DFT results

wurtzite ZnTe in P63mc (+1.5% uniaxial strain along [0001]) was studied in PBEsol on HSE06 bands + SOC, where its spherically averaged electron mobility μ$_{n}$ (300 K) equals 1137 cm² V⁻¹ s⁻¹, its electron mobility along the stress direction at 300 K equals 1309 cm² V⁻¹ s⁻¹, its mean electron mobility transverse to the applied stress at 300 K equals 1050 cm² V⁻¹ s⁻¹, its p-type carrier mobility at 300 K (orientational average) equals 183.1 cm² V⁻¹ s⁻¹, its hole mobility parallel to the applied stress at 300 K equals 88.98 cm² V⁻¹ s⁻¹ and its average μ$_{h}$ normal to the stress axis at 300 K equals 230.1 cm² V⁻¹ s⁻¹. When ZnTe (F-43m) is measured, the hole mobility is 0.01 m²/(V s) (300 K, p-type). When ZnTe (phase not stated) is measured, the electron mobility is 340 cm²/(V s) (single crystal, n-type, strongly illuminated).
lithium aluminum selenide in P-4m2, No. 115 was studied in PBEsol on HSE06 bands + SOC, where its spherically averaged electron mobility μ$_{n}$ (300 K) equals 370.5 cm² V⁻¹ s⁻¹, its ab-plane electron mobility μ$_{e}$ at T = 300 K equals 380.2 cm² V⁻¹ s⁻¹, its electron mobility (∥ c, 300 K) equals 350.9 cm² V⁻¹ s⁻¹, its p-type carrier mobility at 300 K (orientational average) equals 11.97 cm² V⁻¹ s⁻¹, its basal-plane hole mobility at 300 K equals 14.61 cm² V⁻¹ s⁻¹ and its μ$_{h}$,c (300 K) equals 6.708 cm² V⁻¹ s⁻¹.
Within PBEsol on HSE06 bands + SOC, Na$_{3}$AuO in Pm-3m, #221 (+1% biaxial strain parallel to (001)) is found to have a spherically averaged electron mobility μ$_{n}$ (300 K) of 134.1 cm² V⁻¹ s⁻¹, an average in-plane electron mobility at 300 K (strain plane) of 138.0 cm² V⁻¹ s⁻¹, a μ$_{n}$ (300 K, normal to strain plane) of 126.3 cm² V⁻¹ s⁻¹, a p-type carrier mobility at 300 K (orientational average) of 21.59 cm² V⁻¹ s⁻¹, a ⟨μ$_{h}$⟩ in the strained plane (300 K) of 22.62 cm² V⁻¹ s⁻¹ and a 300 K hole mobility in the direction normal to the strained plane of 19.53 cm² V⁻¹ s⁻¹.